DFT results

RhCo2Cu2Al5 (No. 12); r2SCAN; unit cell volume (Z = 2): 266.4 Å³
CaYPt4Sn2 (P-6m2); r2SCAN; unit cell volume (8 atoms): 162.4 Å³
Na3FeF5 (No. 15); r2SCAN+U; unit cell volume: 434.5 Å³; number of atoms in the cell: 36
Ag3TeSe3Br (No. 160); PBEsol; unit cell volume (hexagonal axes): 656.1 Å³; number of formula units Z: 3; volume per atom: 27.34 Å³
WOF4 (P-1); PBE+D3 (remark: D3 may have made this false); unit cell volume: 371.5 Å³; number of formula units Z: 4
iron palladium (FePd) (No. 194); MEAM (force field); unit cell volume (4 atoms): 54.59 Å³
L12 TaRh3 (No. 221); PBEsol+SOC; unit cell volume: 56.91 Å³; number of atoms in the cell: 4
dipotassium disulfide (KS) (No. 189); PW91; unit cell volume: 371.5 Å³; number of atoms in the cell: 12
iridium (Ir) (No. 166); r2SCAN; unit cell volume (hexagonal axes, 9 atoms): 129.0 Å³
Sc3IrIn2Al3 (No. 189); PBEsol; unit cell volume (Z = 1): 171.9 Å³
Ba2AlSbO6 (No. 225); r2SCAN; unit cell volume (40 atoms): 506.4 Å³
Si7Ge9 (P3m1); PBEsol; unit cell volume: 342.9 Å³; number of formula units Z: 1
Na5AuCl4 (No. 12); PET-MAD-S 1.6 (machine-learned potential); unit cell volume: 455.8 Å³; number of atoms in the cell: 20
α-quartz silica (No. 154); AM05; unit cell volume: 110.9 Å³; number of formula units Z: 3
V3Mn (Cmmm); PBEsol; unit cell volume (8 atoms): 97.39 Å³; volume per atom: 12.17 Å³
PtAuAg10 (Cm); EAM (force field); unit cell volume (24 atoms): 402.3 Å³
CrBrI2 (Cmcm); rVV10 (remark: not the ground state); unit cell volume (Z = 4): 526.3 Å³
TiNb2B2 (No. 127); MACE-MPA-0 (machine-learned potential); unit cell volume: 123.0 Å³; number of formula units Z: 2
Ag2HgGeSSe3 (Cm); PBEsol; unit cell volume: 398.0 Å³; number of formula units Z: 2
TeAsBr (No. 156); vdW-DF-cx; unit cell volume: 84.21 Å³; number of atoms in the cell: 3
CoAuSn4 (No. 123); r2SCAN; unit cell volume (6 atoms): 132.9 Å³
In3BAsSb3 (No. 160); HSE06; unit cell volume (hexagonal axes, 24 atoms): 696.8 Å³
Ba2AgBi (No. 63); r2SCAN+rVV10; unit cell volume: 691.0 Å³; number of atoms in the cell: 16
C5H2BrI2N (No. 14); HSE06+D3(BJ); unit cell volume (Z = 4): 790.9 Å³; volume per atom: 17.97 Å³